r2SCAN+rVV10 run on LiAgNb₂O₆ (R-3) finished: unit cell volume (hexagonal axes, Z = 6) = 730.2 Å³
r2SCAN+rVV10 run on ReWS₂Se₂ (P3m1) finished: unit cell volume = 114.9 Å³, number of atoms in the cell = 6
HSE12s run on HfZrCGe (P-6m2) finished: unit cell volume (Z = 2) = 128.9 Å³
r2SCAN+rVV10 run on ScAl₂N₃ (R3m) finished: unit cell volume (hexagonal axes, 18 atoms) = 197.6 Å³, volume per atom = 10.98 Å³
r2SCAN run on Li₄CuWO₆ (C2) finished: unit cell volume = 216.2 Å³, number of formula units Z = 2, volume per atom = 9.010 Å³
r2SCAN run on GdBi₂O₄At (P4/mmm) finished: unit cell volume (Z = 1) = 153.8 Å³
MACE-MPA-0 (machine-learned potential) run on Fe2VN3 (P3m1) finished: unit cell volume = 59.34 Å³, number of formula units Z = 1, volume per atom = 9.890 Å³
MACE-MPA-0 (machine-learned potential) run on LaScNi₂Sn₂ (P-3m1) finished: unit cell volume (6 atoms) = 127.5 Å³, volume per atom = 21.25 Å³
HSE06 run on Ti₃Ru₂Ir (P4/mmm) finished: unit cell volume = 86.30 Å³, number of atoms in the cell = 6
HSE06+D3(BJ) run on PN₂F₅ (Immm) finished: unit cell volume (Z = 2) = 248.1 Å³
r2SCAN-L run on Ta₄Ti₃ (P6/mmm) finished: unit cell volume = 124.3 Å³, number of formula units Z = 1
AM05 run on TiHf8 (P6/mmm) finished: unit cell volume = 188.2 Å³, number of formula units Z = 1
PBEsol run on Ca (Im-3m) finished: unit cell volume (2 atoms) = 80.79 Å³
r2SCAN run on Ag₇Ga₃ (C2/m) finished: unit cell volume (20 atoms) = 337.8 Å³
optB86b-vdW run on PtIn₄ (Im-3m) finished: unit cell volume = 256.4 Å³, number of formula units Z = 2
optB88-vdW run on BaAu₂Sn₂ (I4/mmm) finished: unit cell volume = 271.2 Å³, number of atoms in the cell = 10, volume per atom = 27.12 Å³